Simulation summary

We ran HSE06+BSE on Ca2LaTaO6 (space group R-3) (+0.8% biaxial strain in the (0001) plane) (remark: doubtful) and found that its E_B of the lowest-lying direct exciton is 0.779 eV, its energy of the first bright exciton is 4.609 eV and its refractive index n at 589 nm with electron-hole interaction is 2.152.

We ran HSE06+BSE on cubic MgTiF₆ (space group No. 225) and found that its E_B of the lowest-lying direct exciton is 3.607 eV, its energy of the first bright exciton is 4.599 eV and its refractive index n at 589 nm with electron-hole interaction is 1.563.